Computed values

Crystal; Functional; Remark; Static dielectric constant
melt-quenched amorphous Si0.84B0.16OxNy (N/(N+O) = 0.21); r2SCAN meta-GGA; a learned potential made the glass; 4.218
melt-quenched amorphous As21Se79; r2SCAN meta-GGA; a learned potential made the glass; 8.811
melt-quenched amorphous Al0.67Hf0.27Y0.06O1.635; r2SCAN meta-GGA; a learned potential made the glass; 12.6
melt-quenched amorphous Si0.6Ca0.3Al0.1O1.65; r2SCAN meta-GGA; a learned potential made the glass; 7.048
melt-quenched amorphous Si0.7Al0.3OxNy (N/(N+O) = 0.15); r2SCAN meta-GGA; a learned potential made the glass; 5.91
melt-quenched amorphous Si0.54N0.46 (2.385 g/cm3); r2SCAN meta-GGA; a learned potential made the glass; 9.499
melt-quenched amorphous Si0.88La0.07Zr0.05O1.965; r2SCAN meta-GGA; a learned potential made the glass; 5.191
melt-quenched amorphous Si0.57C0.43 (2.589 g/cm3); r2SCAN meta-GGA; a learned potential made the glass; 16.894
melt-quenched amorphous Nb0.29Ta0.26Ti0.14Te0.31O2.275; r2SCAN meta-GGA; a learned potential made the glass; 19.997
melt-quenched amorphous Si0.84Zr0.16OxNy (N/(N+O) = 0.57); r2SCAN meta-GGA; a learned potential made the glass; 8.800
melt-quenched amorphous Hf0.45Ta0.26Zr0.16La0.13O2.065; r2SCAN meta-GGA; a learned potential made the glass; 20.272
amorphous Al57Hf24Nb19 oxide; r2SCAN meta-GGA; a learned potential made the glass; 13.691
melt-quenched amorphous Al0.52B0.39Si0.09OxNy (N/(N+O) = 0.43); r2SCAN meta-GGA; a learned potential made the glass; 7.851
melt-quenched amorphous Si0.76Al0.18B0.06OxNy (N/(N+O) = 0.46); r2SCAN meta-GGA; a learned potential made the glass; 6.47
melt-quenched amorphous Si0.72Y0.28O1.86; r2SCAN meta-GGA; a learned potential made the glass; 7.260
amorphous Hf74Y26 oxynitride with 16% N; r2SCAN meta-GGA; a learned potential made the glass; 20.663
melt-quenched amorphous Si0.53Al0.34Y0.13O1.765; r2SCAN meta-GGA; a learned potential made the glass; 6.47
melt-quenched amorphous Si0.51Ca0.49OxNy (N/(N+O) = 0.39); r2SCAN meta-GGA; a learned potential made the glass; 11.506
melt-quenched amorphous In0.44Sn0.28Al0.21Ga0.07O1.64; r2SCAN meta-GGA; a learned potential made the glass; 14.046
melt-quenched amorphous Si0.52B0.33P0.15O1.91; r2SCAN meta-GGA; a learned potential made the glass; 3.97
melt-quenched amorphous B0.52Al0.48O1.5; r2SCAN meta-GGA; a learned potential made the glass; 5.816
amorphous Si59Zn22Al19 oxide; r2SCAN meta-GGA; a learned potential made the glass; 5.741
melt-quenched amorphous Ge10Sb24Se66; r2SCAN meta-GGA; a learned potential made the glass; 17.664
melt-quenched amorphous Si0.78B0.22OxNy (N/(N+O) = 0.54); r2SCAN meta-GGA; a learned potential made the glass; 5.56